DFT results

K2Ca3Co8Ge8 [I4/mmm]
functional: r2SCAN+rVV10
remark: the magnetic order is undecided
net magnetic moment: 0.00 μB/atom

CuSbTeSe [P63mc]
functional: HSE06
net magnetic moment: 0.00 μB/atom

RbCrSnTe3 [P21/m]
functional: r2SCAN+rVV10
net magnetic moment: 0.50 μB/atom

NaBaFeAmO6 [F-43m]
functional: r2SCAN+U
net magnetic moment: 0.80 μB/atom